First-principles data

revPBE+D3 predicts that C15 LaRu2 in Fd-3m has a La spin magnetic moment m_s of 0.00 μ_B and a Ru spin magnetic moment m_s of 0.00 μ_B.